DFT results

1. CdZrN2 (R-3m): r²SCAN net magnetic moment μ 0.00 μB/atom
2. Lu5Cr3O12 (P21/c): r2SCAN+U net magnetic moment μ 0.00 μB/atom
3. Ca2VN3 (Cmcm): r²SCAN net magnetic moment μ 0.00 μB/atom
4. Li2CuSiP (Pmm2): r²SCAN net magnetic moment μ 0.00 μB/atom
5. Hg2(CN)Cl (P4/nmm): r2SCAN+rVV10 net magnetic moment μ 0.00 μB/atom
6. CaPt2Ga7 (I4/mmm): r²SCAN net magnetic moment μ 0.00 μB/atom
7. Ni6MnO8 (Cm): r2SCAN+U net magnetic moment μ 0.20 μB/atom
8. Zr4ONCl4 (P-3m1): vdW-DF3-opt2 net magnetic moment μ 0.00 μB/atom
9. GeBr5Cl (C2): rev-vdW-DF2 net magnetic moment μ 0.00 μB/atom
10. LaCuSe2 (P21/c): r2SCAN+rVV10 net magnetic moment μ 0.00 μB/atom
11. MnTe (manganese(II) telluride), thin (110)-oriented layer, approx. thickness 10 Å, Zn instead of the outermost Mn: PBEsol net magnetic moment μ 1.25 μB/atom
12. Nb4Fe7Ge6 (Im-3m): PBEsol net magnetic moment μ 0.15 μB/atom
13. KCrSn2O6 (P63/mcm): r²SCAN net magnetic moment μ 0.00 μB/atom
14. NaSbBr4 (Pnna): r2SCAN+rVV10 net magnetic moment μ 0.00 μB/atom
15. CeRh (Pm-3m): PBE net magnetic moment μ 0.28 μB/atom
16. Rb5TaCu2P4 (P-1): r²SCAN net magnetic moment μ 0.00 μB/atom
17. NiPd2Be3 (P-3m1): r²SCAN net magnetic moment μ 0.00 μB/atom
18. Cs3Ag2Au (Immm): PBE net magnetic moment μ 0.00 μB/atom
19. LaPt2Sn2 (P4/nmm): r²SCAN net magnetic moment μ 0.00 μB/atom
20. Rb3Mn4F12 (P4/mmm): r2SCAN+U net magnetic moment μ 1.00 μB/atom
21. CdAl2S4 (cadmium aluminum sulfide) (I-42m): r²SCAN net magnetic moment μ 0.00 μB/atom
22. Fe4Co3Al (R-3m): PBE net magnetic moment μ 1.74 μB/atom
23. NaRhPbH6 (F-43m): r²SCAN net magnetic moment μ 0.00 μB/atom
24. TaNb2SnH (Ama2): r²SCAN net magnetic moment μ 0.00 μB/atom